## K2SnCl4 (space group Cmmm)
r2SCAN+rVV10 results
ΔE_f: -1.80 eV/atom

## Zr5Sn3O (space group P63/mcm), (0001) surface
BEEF-vdW, on RPBE's structures results
adsorption energy ΔE_H calculated with the BEEF-vdW functional: -1.03 eV

## Cu3Zn2Al (space group Cmmm)
r2SCAN results
remark: without LO-TO splitting
top zone-centre optical mode: 307 cm-1

## ScHf4TaGe4 (space group P4/m)
r2SCAN results
orbital-resolved DOS at E_F for Sc 3d (eV⁻¹ per Sc atom): 1.22
orbital-resolved DOS at E_F for Hf 5d (eV⁻¹ per Hf atom): 0.74
orbital-resolved DOS at E_F for Ta 5d (eV⁻¹ per Ta atom): 0.85
orbital-resolved DOS at E_F for Ge 4s (eV⁻¹ per Ge atom): 0.007
orbital-resolved DOS at E_F for Ge 4p (eV⁻¹ per Ge atom): 0.11

## C6H9NO3 (space group Pca21)
r2SCAN+rVV10 results
average volume per atom: 8.6 A^3/atom

## BaAgSF (space group P4/nmm)
r2SCAN results
percentage change in lattice constant a for a volume change of 1%: 0.27
percentage lattice strain Δc/c at 1% volume dilatation: 0.45

## CsFe2PdBr8 (space group P1)
r2SCAN+U+rVV10 results
m*_h (3° off [110]): 2.5 mₑ
m*_h (3° off [1−10]): 3.9 mₑ

## L10 NiCu (space group P4/mmm), at T = 300 K
r2SCAN results
remark: metallic, and in good metals electrons carry most of the heat; the lattice part leaves out scattering by electrons, so may be too high
κ_lat (a axis): 22 W/(m·K)
κ_lat (b axis): 22 W/(m·K)
κ_lat (c axis): 24 W/(m·K)

## Mg4Au3Pb (space group R-3m)
BLYP results
DOS within ~0.2 eV of E_F: 0.340 states/eV per atom

## ScZr2Al (space group P4/mmm)
LDA results
minimum optical phonon frequency ω_min at the Γ point (imaginary modes negative): 116.0 cm-1

## TlAgOsCl6 (space group C2), 189Os Mössbauer spectrum
r2SCAN+rVV10 results
Os isomer shift relative to a ¹⁸⁹Ir source: 1.01 mm/s

## Fe11Ga13O32 (space group P-1)
r2SCAN+U results
average volume per atom: 10.5 A^3/atom

## Zr3IrZn2 (space group P-3m1)
r2SCAN results
spectral position of the reflectivity minimum: 410 nm
dip reflectance: 41 %

## V6W5Mo(001) surface (space group Immm), 6.4 Å slab
PET-MAD-S 1.6 (machine-learned potential) results
surface formation energy: 3.35 J m-2

## Y4AuSeS2 (space group P2/m)
r2SCAN results
compression modulus: 82 GPa

## Sr2La2CoW2O12 (space group R-3m)
r2SCAN+U and PBEsol+U results
remark: has imaginary modes
clamped-ion dielectric permittivity ε(∞): 5.16
optical index n: 2.27
birefringence: 0.125
reflectivity below the band gap: 0.151
clamped-ion polarisability: 33.5 Å³ per formula unit
highest polar LO phonon frequency: 869 cm-1